Simulation summary

formula & space group & system & functional & result \\
\hline
orthorhombic Al₄AgNiIr₂ & Cmmm & - & HSE06 & density of states within about 0.2 eV of the Fermi level 0.189 states/eV per atom; shear modulus (Hill average) 78.04 GPa; Young's modulus (Hill average) 204.7 GPa; Poisson's ratio (Hill average) 0.312; longitudinal speed of sound in a polycrystal 5.331 km/s; transverse speed of sound in a polycrystal 2.788 km/s \\
In4PSb3 & R3m & -2.25% uniaxial strain along [0001], other dimensions held & LDA & density of states within about 0.2 eV of the Fermi level 0.057 states/eV per atom \\
rhombohedral YSr₂ & R3̄m & keeping the Sr₂Ca lattice & HISS & density of states within about 0.2 eV of the Fermi level 1.767 states/eV per atom; mean Fermi velocity 2.426 10⁵ m/s \\
rhombohedral HfScP₂ & R3̄m & - & TM & density of states within about 0.2 eV of the Fermi level 0.341 states/eV per atom; mean Fermi velocity 7.019 10⁵ m/s \\
tetragonal AuPt₅ & P4/mmm & 15 GPa & WC & density of states within about 0.2 eV of the Fermi level 1.420 states/eV per atom \\
orthorhombic Pd₃Ba₂O₅ & Cmmm & - & PBEsol & density of states within about 0.2 eV of the Fermi level 0.610 states/eV per atom \\
Ti2Se3 & P21/m & (010) surface, 8.8 Å film & GAM & density of states within about 0.2 eV of the Fermi level 0.631 states/eV per atom \\
trigonal dihafnium sulfide(112̄0) & P3̄m1 & film 5.1 angstroms in thickness & HISS+SOC & density of states within about 0.2 eV of the Fermi level 0.699 states/eV per atom \\